First-principles data

At the r2SCAN shifted to the HSE06 gap level, gallium borate (Pnma, no. 62) shows a refractive index along the a axis at 589 nm of 1.78, a refractive index n along [010] at λ = 589 nm of 1.81 and a refractive index along the c axis at 589 nm of 1.81. According to r2SCAN shifted to the HSE06 gap, CaSrNF (R3m, no. 160) has a refractive index at 589 nm (E ⊥ c) of 2.22 and a refractive index along the c axis at 589 nm of 2.13. According to r2SCAN shifted to the HSE06 gap, Gd4Au2O9 (Pbcn) has a refractive index along the a axis at 589 nm of 2.35, a refractive index n along [010] at λ = 589 nm of 2.10 and a refractive index along the c axis at 589 nm of 2.35. According to r2SCAN+rVV10 shifted to the HSE06 gap, the potassium protactinium sulfide K₂Pa₂S₅ (Cmce, no. 64) has a refractive index along the a axis at 589 nm of 2.48, a refractive index n along [010] at λ = 589 nm of 2.16 and a refractive index along the c axis at 589 nm of 2.16. At the r2SCAN shifted to the HSE06 gap level, the sodium actinium neptunium oxide Na₂AcNpO₆ (P2₁/c, no. 14) shows an index of refraction at 589 nm for light polarized 13° from the c-axis of 2.07, an index of refraction at 22° to the a-axis for a wavelength of 589 nm of 2.08 and a refractive index n along [010] at λ = 589 nm of 2.09. At the r2SCAN+rVV10 shifted to the HSE06 gap level, PdRb₄P₂Se₈ (P1̄, no. 2) shows an index of refraction at 38° to the b-axis for a wavelength of 589 nm of 2.26, an index of refraction at 38° to the a-axis for a wavelength of 589 nm of 2.30 and an index of refraction at 589 nm for light polarized 45° from the c-axis of 2.57. According to r2SCAN+rVV10 shifted to the HSE06 gap, potassium metathiosilicate (C2/m, no. 12) has a refractive index n along [010] at λ = 589 nm of 1.90, an index of refraction for 589 nm light polarized perpendicular to the bc-plane of 1.99 and a refractive index along the c axis at 589 nm of 2.00. According to r2SCAN+rVV10 shifted to the HSE06 gap, C8H12CuN6O8 (P21/c) has a refractive index (589 nm, nearly ⊥ ab plane) of 1.60, an index of refraction at 8° to the a-axis for a wavelength of 589 nm of 1.69 and a refractive index n along [010] at λ = 589 nm of 1.80.